DFT results

As measured, Rh (Fm-3m) has a bulk modulus of 270.4 GPa (298 K, isothermal). Calculations on face-centered cubic Rh with r2SCAN yield a bulk modulus of 284 GPa.
Calculations on PdSiS<sub>3</sub> (C2/m) (T/K = 600) with r2SCAN+rVV10 yield a median speed (heat carriers along the worst direction) of 1.0 km/s and a median lifetime (heat carriers along the worst direction) of 12 ps.
Calculations on ScSb3Te6 (R-3m) with r2SCAN+rVV10 yield a mean Bader charge (Sc) of 1.68 e, a mean Bader charge (Sb) of 0.61 e and a mean Bader charge (Te) of -0.59 e.
With r2SCAN, we obtain for Zr<sub>3</sub>GaN (Cmcm) a states at the Fermi level per eV per atom of its element (Zr 4d) of 0.74, a states at the Fermi level per eV per atom of its element (Ga 4s) of 0.018, a states at the Fermi level per eV per atom of its element (Ga 4p) of 0.19 and a states at the Fermi level per eV per atom of its element (N 2p) of 0.043.
With r2SCAN, we obtain for Zr6NbRh5 (Immm) an electrons per atom (filled shells, Zr 4d) of 2.9, a band centre from the Fermi level (filled shells, Zr 4d) of -2.68 eV, an electrons per atom (filled shells, Nb 4d) of 4.6, a band centre from the Fermi level (filled shells, Nb 4d) of -1.46 eV, an electrons per atom (filled shells, Rh 4d) of 8.3 and a band centre from the Fermi level (filled shells, Rh 4d) of -3.21 eV.
Calculations on Ca<sub>6</sub>Se<sub>3</sub>O<sub>2</sub> (C2/m) ((001) biaxial strain, ε = -1%) with PET-MAD-S 1.6 (machine-learned potential) yield a lowest optical phonon at the zone centre (negative if imaginary) of 52.26 cm⁻¹.
With r2SCAN, we obtain for Ti<sub>2</sub>NbRu (P4/mmm) a mean interband ε2 from 800 to 2500 nm of 42.
With r2SCAN, we obtain for GaSi<sub>5</sub> (P-3m1) a density of 2.89 g/cm³, an energy above competing phases of 25 meV/atom, a cohesive energy of 4.34 eV/atom and a states at Fermi level of 0.05 per eV per atom.